Calculated properties

GaPSe3S in P1 by r2SCAN+rVV10 -> phonon free energy F_ph(50 K) 37 meV/atom, phonon free energy F_ph(100 K) 33 meV/atom, phonon free energy F_ph(200 K) 14 meV/atom, phonon free energy F_ph(298 K) -16 meV/atom, phonon free energy F_ph(600 K) -147 meV/atom, phonon free energy F_ph(1000 K) -380 meV/atom
Ga3Cd in Cmmm, +1% [010] uniaxial strain by SevenNet-0 (machine-learned potential) -> mean atomic volume 20 Å^3/atom
adamite-type zinc hydroxide phosphate by r2SCAN shifted to the HSE06 gap -> direct-transition absorption onset at α = 1 × 10⁴ cm⁻¹ 5.95 eV, calculated onset energy in excess of the band gap E_g 0.79 eV, direct-transition absorption onset at α = 10 × 10⁴ cm⁻¹ 7.28 eV, α_direct at λ = 589 nm 0.00 per μm, ideal solar cell efficiency η (thickness L = 0.5 μm, direct absorption) 0.0 %
zinc oxide (10-10) on a disilicon dinitride oxide (110) substrate by r2SCAN+rVV10 -> work of separation 2.00 J m⁻², minimum atom–atom distance between film and substrate 1.65 Å, interfacial dipole energy -0.331 eV
thiospinel magnesium thiochromite by HSE06 -> calculated band gap E_g 2.4 eV
Rb2GeTe3O12 in R-3m by r2SCAN -> mean atomic volume 14 Å^3/atom
NbSe2S in P2_1/m by r2SCAN+rVV10 -> d_NN(Se–Se) 2.49 Å, shortest Nb–S bond length 2.52 Å
NbAg2RbCl8 in P-1 by r2SCAN+rVV10 -> mean Bader charge on rubidium atoms 0.89 e, mean Bader charge on silver atoms 0.62 e, mean Bader charge on niobium atoms 2.42 e, mean Bader charge on chlorine atoms -0.57 e
NaCl-type manganese mononitride by HSE06 -> calculated band gap E_g 0.0 eV
CdBeSe2 in Pna21 by the study of doping limits (r2SCAN+rVV10, against HSE06's band edges) -> E_CBM − E_pin for n-type doping 0.31 eV, Fermi-level limit for hole doping, measured upward from the top of the valence band -0.46 eV
MnY4N5 in I4/m by r2SCAN -> E_form -1.6 eV per atom
perovskite KMgF3 in Pm-3m, Mg on K's site, in the growth that favours it most by r2SCAN with HSE06 band edges -> defect formation energy ΔH_D,q (q = +1, E_F = E_V) -4.86 eV, defect formation energy ΔH_D,q (q = 0, E_F = E_V) 2.67 eV, defect formation energy ΔH_D,q (q = -1, E_F = E_V) 11.03 eV
In2SiSeS2 in P-1 by r2SCAN + spin-orbit coupling -> SOC-induced valence-band spin splitting 0.00 meV, linear spin-splitting coefficient for holes 0.00 eV Å, conduction-electron spin splitting 0.00 meV, conduction band spin splitting parameter α_c 0.00 eV Å
Au3IrBa6 in P2_1/c by r2SCAN -> shortest Ba–Ir bond length 2.99 Å, shortest Ba–Au bond length 3.23 Å
ordered Sn0.5Si2.5Ge2C in P3m1, neutral C vacancy (V_{C}) (4-fold site), 36-atom cell, chemical potentials of the pure elements by HSE06 (remark: doubtful: it includes the strain energy of another functional's geometry) -> E_f 0.5 eV
MgCu2SnTeSe3 in Cm by SOGGA11-X -> calculated E_g^dir 2.731 eV